Computed values

According to HSE06, Al<sub>3</sub>BN<sub>2</sub>P<sub>2</sub> [P3m1, no. 156] has a bulk modulus K of 148 GPa.

According to PET-OMat-S (machine-learned potential), ordered GeS<sub>1.5</sub>Se<sub>0.25</sub>Te<sub>0.25</sub> [R3m, no. 160] has a bulk modulus K of 47 GPa.

According to r²SCAN, ZnMo<sub>3</sub>O<sub>7</sub> [R3, no. 146] has a bulk modulus K of 147 GPa.

According to r²SCAN, Na<sub>5</sub>AgGe<sub>2</sub>S<sub>7</sub> [C2/c, no. 15] has a bulk modulus K of 30 GPa.

At the r²SCAN level, CsV2S2O [P4/mmm] shows a bulk modulus K of 60 GPa.

At the PET-MAD-S 1.6 (machine-learned potential) level, Hf<sub>2</sub>V<sub>4</sub>CN<sub>5</sub> [P3m1, no. 156] shows a bulk modulus K of 271 GPa.

At the r2SCAN+rVV10 level, As<sub>3</sub>N [R-3m, no. 166] shows a bulk modulus K of 41 GPa.

At the r²SCAN level, HfTaGa<sub>6</sub> [P4/mmm, no. 123] shows a bulk modulus K of 128 GPa.